DFT results

[DFT (r2SCAN)] La4 Mn2 O5 P2 [P-4m2]: magnetic moment = 0.00 μB/formula unit
[DFT (r2SCAN)] As2 Ba1 Ni2 U1 [P-3m1]: magnetic moment = 2.0 μB/formula unit
[DFT (PBEsol)] Co2 Hf1 [Fd-3m] (remark: doubtful): magnetic moment = 0.98 μB/formula unit
[DFT (PBE)] Ba1 Ge1 Sc1 [I4/mmm]: magnetic moment = 0.00 μB/formula unit
[WC] Co1 Fe5 Ni4 [P2/m] (remark: another spin order may be lower): magnetic moment = 16.76 μB/formula unit
[DFT (r2SCAN)] Mg1 O3 Pb1 [R3c]: magnetic moment = 0.00 μB/formula unit
[mBEEF] Al1 Fe1 O3 [Amm2] (remark: not the ground state): magnetic moment = 5.00 μB/formula unit
[r2SCAN+U] Cr1 O5 V1 [P4/n]: magnetic moment = 0.00 μB/formula unit
[r2SCAN+rVV10] Br1 Cl5 Ru2 [Pmmn]: magnetic moment = 0.7 μB/formula unit
[DFT (r2SCAN)] In2 Sn1 Te1 [P-4m2]: magnetic moment = 0.00 μB/formula unit
[r2SCAN+rVV10] VW [Cmmm]: magnetic moment = 0.00 μB/formula unit
[DFT (r2SCAN)] Be1 F6 Ti1 [Fm-3m]: magnetic moment = 0.00 μB/formula unit
[SCAN] C10 In1 N20 Zn9 [P1]: magnetic moment = 0.00 μB/formula unit
[DFT (r2SCAN)] double perovskite LiLa₂MoO₆ (remark: the magnetic order is undecided): magnetic moment = 1.0 μB/formula unit
[DFT (r2SCAN)] dipotassium magnesium dicarbonate (K₂Mg(CO₃)₂) [R-3m]: magnetic moment = 0.00 μB/formula unit
[r2SCAN+U] Cu1 Ni1 O4 Pd1 [Imma]: magnetic moment = 1.00 μB/formula unit
[PW91] double perovskite La₂CoRuO₆ (remark: other calculations of this phase find no net moment): magnetic moment = 5.0 μB/formula unit
[DFT (r2SCAN)] Ba6 Pt1 Sr3 [Cmcm]: magnetic moment = 0.11 μB/formula unit
[r2SCAN+rVV10] C1 Sb7 [Fmmm]: magnetic moment = 0.00 μB/formula unit
[DFT (PBE)] MgCo2Sn2S2 [C2/m] (remark: another spin order may be lower): magnetic moment = 0.84 μB/formula unit
[DFT (r2SCAN)] Ba1 Sc1 Si1 [P4/nmm]: magnetic moment = 0.79 μB/formula unit
[DFT (r2SCAN)] Ce1 O2 S1 Y1 [P3m1]: magnetic moment = 1.0 μB/formula unit
[DFT (r2SCAN)] CaScPt2 [P4/mmm]: magnetic moment = 0.00 μB/formula unit
[r2SCAN+rVV10] As1 Ca4 Li2 O2 Sb1 [P4/mmm]: magnetic moment = 0.00 μB/formula unit